Simulation summary

We ran r2SCAN on AsFeTa [#216] and found that its crystallographic density Dx is 11.45 g cm⁻³, its formation energy ΔEcp relative to the most competing phases is 47 meV per atom and its cohesive energy is 5.51 eV/atom.
We ran r2SCAN on O5Sc2Se [#14] and found that its crystallographic density Dx is 3.84 g cm⁻³, its formation energy ΔEcp relative to the most competing phases is -14 meV per atom and its cohesive energy is 5.85 eV/atom.